DFT results

Calculations on LaTe2 (Pma2) with HSE06+SOC yield a Sa (undoped, 300 K) of 161 μV K⁻¹, a Sa (undoped, 600 K) of 140 μV K⁻¹, a Sa (undoped, 900 K) of 129 μV K⁻¹, an intrinsic b-axis thermopower at 300 K of 115 μV K⁻¹, an intrinsic b-axis thermopower at 600 K of 74 μV K⁻¹ and an intrinsic b-axis thermopower at 900 K of 56 μV K⁻¹.
Calculations on orthorhombic magnesium tetraboride (Pnma) with HSE06+SOC yield a S (undoped, 600 K) of 99 μV K⁻¹ and a S (undoped, 900 K) of 54 μV K⁻¹.
Calculations on rhombohedral ordered CdTe0.25Se0.75 (R3m) with HSE06+SOC yield a Sa (undoped, 600 K) of -198 μV K⁻¹, a Sa (undoped, 900 K) of -155 μV K⁻¹, a Sc (undoped, 600 K) of -630 μV K⁻¹ and a Sc (undoped, 900 K) of -462 μV K⁻¹.
Calculations on monoclinic CuGe2P3 (Cc) with r2SCAN+SOC (remark: The undoped crystal's own electrons and holes change the coefficient by 10 μV/K or more up to 10¹⁸ per cm³ at 300 K, up to 10¹⁹ at 600 K and up to 10²⁰ at 900 K, and the second set's often at heavier doping and lower temperature too. Those values, of which some even have their sign reversed, hang on the gap, and on giving electrons and holes the same relaxation time. r2SCAN usually makes a gap too narrow. HSE06 gives these bands a gap of 0.64 eV) yield a S (undoped, 300 K) of -10 μV K⁻¹, a S (undoped, 600 K) of -10 μV K⁻¹ and a S (undoped, 900 K) of -16 μV K⁻¹.
Calculations on monoclinic Cu2HgGeSe2S2 (C2) with r2SCAN+SOC (remark: The undoped crystal's own electrons and holes change the coefficient by 10 μV/K or more up to 10¹⁹ per cm³ at 300 K, up to 10²⁰ at 600 K and up to 10²⁰ at 900 K, and the second set's often at heavier doping and lower temperature too. Those values, of which some even have their sign reversed, hang on the gap, and on giving electrons and holes the same relaxation time. r2SCAN usually makes a gap too narrow. HSE06 gives these bands a gap of 0.74 eV) yield a S (undoped, 300 K) of -96 μV K⁻¹, a S (undoped, 600 K) of -69 μV K⁻¹ and a S (undoped, 900 K) of -69 μV K⁻¹.
Calculations on GeS (P21/m) with HSE06+SOC yield a S (undoped, third-best conducting axis, 300 K) of 285 μV K⁻¹, a S (undoped, third-best conducting axis, 600 K) of 158 μV K⁻¹ and a S (undoped, third-best conducting axis, 900 K) of 108 μV K⁻¹.
Calculations on monoclinic BiMgO3 (P2_1/c) with r2SCAN+SOC yield a thermoelectric power of the undoped crystal along its lowest-resistivity direction at 900 K of -442 μV K⁻¹, a thermopower S at 900 K (undoped, direction of second-highest electrical conductivity) of -335 μV K⁻¹ and a S (undoped, third-best conducting axis, 900 K) of -242 μV K⁻¹.
With HSE06+SOC, we obtain for AgBi2RhO6 (R3) a S (undoped, 600 K) of -322 μV K⁻¹ and a S (undoped, 900 K) of -234 μV K⁻¹.
With r2SCAN+SOC, we obtain for tetragonal Cs2PdI2Br4 (I4/mmm) (remark: The undoped crystal's own electrons and holes change the coefficient by 10 μV/K or more up to 10¹⁹ per cm³ at 600 K and up to 10²⁰ at 900 K, and the second set's often at heavier doping and lower temperature too. Those values, of which some even have their sign reversed, hang on the gap, and on giving electrons and holes the same relaxation time. r2SCAN usually makes a gap too narrow. HSE06 gives these bands a gap of 1.02 eV) a S (undoped, 300 K) of -633 μV K⁻¹, a S (undoped, 600 K) of -396 μV K⁻¹ and a S (undoped, 900 K) of -313 μV K⁻¹.
With r2SCAN+SOC, we obtain for Sr2Ag2ZrS5 (C2/m) (remark: The undoped crystal's own electrons and holes change the coefficient by 10 μV/K or more up to 10¹⁸ per cm³ at 600 K and up to 10¹⁹ at 900 K, and the second set's often at heavier doping and lower temperature too. Those values, of which some even have their sign reversed, hang on the gap, and on giving electrons and holes the same relaxation time. r2SCAN usually makes a gap too narrow. HSE06 gives these bands a gap of 1.16 eV) a S (undoped, 300 K) of -78 μV K⁻¹, a S (undoped, 600 K) of -89 μV K⁻¹ and a S (undoped, 900 K) of -111 μV K⁻¹.
Calculations on SrYAuTe3 (P21/m) with r2SCAN+SOC (remark: The undoped crystal's own electrons and holes change the coefficient by 10 μV/K or more up to 10¹⁸ per cm³ at 600 K and up to 10¹⁹ at 900 K, and the second set's often at heavier doping and lower temperature too. Those values hang on the gap, and on giving electrons and holes the same relaxation time. r2SCAN usually makes a gap too narrow. HSE06 gives these bands a gap of 0.79 eV) yield a S (undoped, 300 K) of 13 μV K⁻¹, a S (undoped, 600 K) of -38 μV K⁻¹ and a S (undoped, 900 K) of -63 μV K⁻¹.
With HSE06+SOC, we obtain for monoclinic ZnGeAsP (Cc) a thermoelectric power of the undoped crystal along its lowest-resistivity direction at 900 K of -215 μV K⁻¹, a thermopower S at 900 K (undoped, direction of second-highest electrical conductivity) of -239 μV K⁻¹ and a S (undoped, third-best conducting axis, 900 K) of -243 μV K⁻¹.
With r2SCAN+SOC, we obtain for orthorhombic Cd2ZnSe3 (Imm2) a S (undoped, 600 K) of -720 μV K⁻¹ and a S (undoped, 900 K) of -471 μV K⁻¹.
Calculations on anti-Ruddlesden-Popper Sr4Sb2O with r2SCAN+SOC yield a S (undoped, 600 K) of -319 μV K⁻¹ and a S (undoped, 900 K) of -231 μV K⁻¹.
With HSE06+SOC, we obtain for triclinic Cu2ZnSnSeS3 (P1) a S (undoped, 600 K) of -570 μV K⁻¹ and a S (undoped, 900 K) of -343 μV K⁻¹.
With HSE06+SOC, we obtain for orthorhombic AgSnSbS4 (Imma) a Sa (undoped, 300 K) of -621 μV K⁻¹, a Sa (undoped, 600 K) of -303 μV K⁻¹, a Sa (undoped, 900 K) of -212 μV K⁻¹, an intrinsic b-axis thermopower at 300 K of -508 μV K⁻¹, an intrinsic b-axis thermopower at 600 K of -237 μV K⁻¹ and an intrinsic b-axis thermopower at 900 K of -164 μV K⁻¹.
Calculations on triclinic C7H9N2NaO6 (P-1) with r2SCAN+SOC (remark: The undoped crystal's own electrons and holes change the coefficient by 10 μV/K or more up to 10¹⁸ per cm³ at 900 K, and the second set's often at heavier doping and lower temperature too. Those values hang on the gap, and on giving electrons and holes the same relaxation time. r2SCAN usually makes a gap too narrow. HSE06 gives these bands a gap of 2.17 eV; The holes are so heavy that they may hop rather than move in bands, which the calculation assumes) yield a thermoelectric power of the undoped crystal along its lowest-resistivity direction at 900 K of 746 μV K⁻¹ and a thermopower S at 900 K (undoped, direction of second-highest electrical conductivity) of -211 μV K⁻¹.
With r2SCAN+SOC, we obtain for tetragonal AgCu2PSe4 (I-42m) (remark: The undoped crystal's own electrons and holes change the coefficient by 10 μV/K or more up to 10¹⁸ per cm³ at 600 K and up to 10¹⁹ at 900 K, and the second set's often at heavier doping and lower temperature too. Those values, of which some even have their sign reversed, hang on the gap, and on giving electrons and holes the same relaxation time. r2SCAN usually makes a gap too narrow. HSE06 gives these bands a gap of 1.22 eV) a S (undoped, 300 K) of -546 μV K⁻¹, a S (undoped, 600 K) of -270 μV K⁻¹ and a S (undoped, 900 K) of -159 μV K⁻¹.
With r2SCAN+SOC, we obtain for monoclinic BeSnAsP (Cc) (remark: The undoped crystal's own electrons and holes change the coefficient by 10 μV/K or more up to 10¹⁸ per cm³ at 900 K, and the second set's often at heavier doping and lower temperature too. Those values hang on the gap, and on giving electrons and holes the same relaxation time. r2SCAN usually makes a gap too narrow. HSE06 gives these bands a gap of 1.34 eV) a S (undoped, 600 K) of 10 μV K⁻¹ and a S (undoped, 900 K) of 10 μV K⁻¹.
With HSE06+SOC, we obtain for Rb2LiAlBi2 (Ibam) an intrinsic b-axis thermopower at 600 K of -542 μV K⁻¹ and an intrinsic b-axis thermopower at 900 K of -414 μV K⁻¹.
With r2SCAN+SOC, we obtain for monoclinic protactinium oxytribromide (C2/m) a S (undoped, 900 K) of 804 μV K⁻¹.
Calculations on orthorhombic Sr2NbO3N (Cmcm) with HSE06+SOC yield a S (undoped, 900 K) of -246 μV K⁻¹.
With r2SCAN+SOC, we obtain for hexagonal zinc telluride (P6_3mc) a Sa (undoped, 900 K) of -580 μV K⁻¹.
With HSE06+SOC, we obtain for CuTe2Br (P21/c) a thermoelectric power of the undoped crystal along its lowest-resistivity direction at 600 K of -531 μV K⁻¹, a thermoelectric power of the undoped crystal along its lowest-resistivity direction at 900 K of -467 μV K⁻¹, a thermopower S at 600 K (undoped, direction of second-highest electrical conductivity) of -253 μV K⁻¹, a thermopower S at 900 K (undoped, direction of second-highest electrical conductivity) of -168 μV K⁻¹, a S (undoped, third-best conducting axis, 600 K) of -29 μV K⁻¹ and a S (undoped, third-best conducting axis, 900 K) of -16 μV K⁻¹.
Calculations on rhombohedral La2GeI2 (R-3m) with r2SCAN+SOC (remark: The undoped crystal's own electrons and holes change the coefficient by 10 μV/K or more up to 10¹⁹ per cm³ at 600 K and up to 10²⁰ at 900 K, and the second set's often at heavier doping and lower temperature too. Those values, of which some even have their sign reversed, hang on the gap, and on giving electrons and holes the same relaxation time. r2SCAN usually makes a gap too narrow. HSE06 gives these bands a gap of 0.60 eV) yield a Sa (undoped, 300 K) of -489 μV K⁻¹, a Sa (undoped, 600 K) of -276 μV K⁻¹, a Sa (undoped, 900 K) of -213 μV K⁻¹, a Sc (undoped, 300 K) of 714 μV K⁻¹, a Sc (undoped, 600 K) of 371 μV K⁻¹ and a Sc (undoped, 900 K) of 232 μV K⁻¹.
With r2SCAN+SOC, we obtain for tetragonal TlInSe2 (I4/mcm) (remark: The undoped crystal's own electrons and holes change the coefficient by 10 μV/K or more up to 10¹⁸ per cm³ at 900 K, and the second set's often at heavier doping and lower temperature too. Those values hang on the gap, and on giving electrons and holes the same relaxation time. r2SCAN usually makes a gap too narrow. HSE06 gives these bands a gap of 0.89 eV) a Sa (undoped, 600 K) of 156 μV K⁻¹, a Sa (undoped, 900 K) of 106 μV K⁻¹, a Sc (undoped, 600 K) of -495 μV K⁻¹ and a Sc (undoped, 900 K) of -384 μV K⁻¹.
Calculations on orthorhombic BaNb2O4 (Pbcm) with r2SCAN+SOC (remark: The undoped crystal's own electrons and holes change the coefficient by 10 μV/K or more up to 10¹⁸ per cm³ at 900 K, and the second set's often at heavier doping and lower temperature too. Those values hang on the gap, and on giving electrons and holes the same relaxation time. r2SCAN usually makes a gap too narrow) yield a S (undoped, 600 K) of 308 μV K⁻¹ and a S (undoped, 900 K) of 179 μV K⁻¹.
Calculations on orthorhombic hafnium trisulfide (Cmcm) with HSE06+SOC yield a S (undoped, 900 K) of -455 μV K⁻¹.
With r2SCAN+SOC, we obtain for orthorhombic K2NiAs2 (Cmcm) (remark: The undoped crystal's own electrons and holes change the coefficient by 10 μV/K or more up to 10¹⁸ per cm³ at 300 K, up to 10²⁰ at 600 K and up to 10²⁰ at 900 K, and the second set's often at heavier doping and lower temperature too. Those values, of which some even have their sign reversed, hang on the gap, and on giving electrons and holes the same relaxation time. r2SCAN usually makes a gap too narrow. HSE06 gives these bands a gap of 1.41 eV) a Sa (undoped, 300 K) of -672 μV K⁻¹, a Sa (undoped, 600 K) of -423 μV K⁻¹, a Sa (undoped, 900 K) of -350 μV K⁻¹, an intrinsic b-axis thermopower at 300 K of -410 μV K⁻¹, an intrinsic b-axis thermopower at 600 K of -387 μV K⁻¹ and an intrinsic b-axis thermopower at 900 K of -351 μV K⁻¹.
With r2SCAN+SOC, we obtain for monoclinic SrTeS2 (C2/c) (remark: The undoped crystal's own electrons and holes change the coefficient by 10 μV/K or more up to 10¹⁹ per cm³ at 900 K, and the second set's often at heavier doping and lower temperature too. Those values, of which some even have their sign reversed, hang on the gap, and on giving electrons and holes the same relaxation time. r2SCAN usually makes a gap too narrow. HSE06 gives these bands a gap of 1.45 eV) a thermoelectric power of the undoped crystal along its lowest-resistivity direction at 600 K of -479 μV K⁻¹, a thermoelectric power of the undoped crystal along its lowest-resistivity direction at 900 K of -388 μV K⁻¹, a thermopower S at 600 K (undoped, direction of second-highest electrical conductivity) of -510 μV K⁻¹, a thermopower S at 900 K (undoped, direction of second-highest electrical conductivity) of -416 μV K⁻¹, a S (undoped, third-best conducting axis, 600 K) of -490 μV K⁻¹ and a S (undoped, third-best conducting axis, 900 K) of -286 μV K⁻¹.
With r2SCAN+SOC, we obtain for KGaH2 (Cmcm) a S (undoped, 900 K) of -202 μV K⁻¹.